| formula | symmetry | theory | remark | result |
|---|---|---|---|---|
| tetragonal HfO$_8$SiZr$_2$ | No. 115 | GGA-PBE | - | unit cell volume (Z = 1) 131.5 Å³ |
| rhombohedral Cl$_3$LiNi | No. 161 | r²SCAN | - | unit cell volume (hexagonal axes) 546.3 Å³; number of atoms in the cell 30 |
| monoclinic NbO$_5$Ta | No. 11 | PET-OMat-S (machine-learned potential) | - | conventional cell volume (14 atoms) 200.0 Å³ |
| hexagonal Co$_6$SiTa$_6$ | No. 194 | r²SCAN | - | conventional cell volume (26 atoms) 348.9 Å³ |
| monoclinic Cd$_4$SSe$_3$ | No. 8 | Stillinger-Weber (force field) | - | volume of the conventional unit cell 431.2 Å³; number of formula units Z 2; volume per atom 26.95 Å³ |
| orthorhombic Ba$_2$GaLaTe$_5$ | No. 36 | r²SCAN+rVV10 | - | unit-cell volume (36 atoms) 1321 Å³; volume per atom 36.69 Å³ |
| BaCaTi2O6 | P4mm | GGA-PBE | - | unit cell volume (10 atoms) 130.2 Å³ |
| orthorhombic MoNi$_4$Pt$_3$ | No. 71 | r²SCAN | - | volume of the conventional unit cell 209.0 Å³; number of atoms in the cell 16 |
| rhombohedral O$_{12}$WY$_6$ | No. 148 | r²SCAN | - | cell volume (hexagonal axes, 57 atoms) 769.5 Å³; volume per atom 13.50 Å³ |
| tetragonal Ag$_3$CoSc$_4$ | No. 123 | PET-OMat-S (machine-learned potential) | - | cell volume V 152.1 Å³; number of formula units Z 1 |
| rhombohedral Al$_3$Ca$_2$Pd | No. 166 | r²SCAN+SOC | - | unit-cell volume (hexagonal axes, 18 atoms) 361.5 Å³; volume per atom 20.08 Å³ |
| Ag3Ga | Pm-3m | SCAN | - | cell volume V 66.64 Å³; number of formula units Z 1 |
| monoclinic Na$_3$PaS$_6$Sn$_2$ | No. 12 | r²SCAN | - | unit cell volume 571.4 Å³; number of atoms in the cell 24 |
| Y6Cu2Zn | Immm | r²SCAN | - | cell volume (36 atoms) 925.6 Å³; volume per atom 25.71 Å³ |
| monoclinic BrClI$_2$Rb$_2$ | No. 8 | GGA-PBEsol | - | cell volume V (12 atoms) 504.6 Å³; volume per atom 42.05 Å³ |
| Ga3NAs2 | P3m1 | OFR2 | - | conventional cell volume (12 atoms) 223.0 Å³ |
| YbCuGeH | P4/nmm | GGA-PBE | - | volume of the unit cell 116.8 Å³; number of atoms in the cell 8 |
| rhombohedral Al$_2$As$_2$PbS | No. 160 | r²SCAN | - | unit-cell volume (hexagonal axes) 438.1 Å³; number of atoms in the cell 18; volume per atom 24.34 Å³ |
| monoclinic N$_8$SiSn$_5$ | No. 6 | r²SCAN | - | cell volume 213.8 Å³; number of formula units Z 1; volume per atom 15.27 Å³ |
| cubic silicon diphosphide | - | revTPSS | - | unit cell volume 184.1 Å³; number of formula units Z 4 |
| hexagonal BFe$_2$O$_{12}$P$_3$ | No. 176 | PBE+D3 | D3 may have made this false | conventional cell volume 421.2 Å³; number of atoms in the cell 36 |
| cubic cesium cadmium chloride | - | LDA | - | volume of the conventional unit cell (Z = 1) 133.2 Å³ |
| monoclinic C$_3$Sn$_2$Ta$_2$V$_2$ | No. 12 | r²SCAN | - | volume of the unit cell (Z = 2) 245.0 Å³ |
| Hf2TiSe6 | P-31m | HSE06+D3 | - | volume of the unit cell (Z = 1) 219.9 Å³ |
| DyBO3 | C2/c | r²SCAN | - | cell volume V (60 atoms) 651.0 Å³; volume per atom 10.85 Å³ |
| tetragonal Al$_2$Os | No. 139 | HSE06 | - | volume of the unit cell 82.38 Å³; number of atoms in the cell 6 |
| monoclinic Al$_3$Ca$_2$GaSe$_8$ | No. 6 | HSE06 | - | unit cell volume 355.9 Å³; number of formula units Z 1; volume per atom 25.42 Å³ |
| rhombohedral Ag$_3$Ga$_2$ | No. 148 | GGA-PBEsol | - | volume of the conventional unit cell (hexagonal axes, Z = 9) 770.4 Å³ |
| monoclinic MnPrRbS$_4$ | No. 14 | GGA-PBE | - | conventional cell volume 763.8 Å³; number of formula units Z 4 |
| rhombohedral O$_{12}$V$_6$W | No. 148 | PET-OMat-S (machine-learned potential) | - | volume of the conventional unit cell (hexagonal axes, Z = 3) 614.0 Å³; volume per atom 10.77 Å³ |
| tetragonal H$_2$KN | No. 138 | PET-OMat-S+D3(BJ) (machine-learned potential) | - | unit cell volume 199.0 Å³; number of formula units Z 4; volume per atom 12.44 Å³ |
| tetragonal BaSi$_3$Zn$_4$ | No. 123 | GGA-PBE | - | cell volume V (Z = 1) 154.7 Å³ |